formula; symmetry; functional; net moment [μB/formula unit]
FeCu; #123; DFT-r2SCAN; 2.73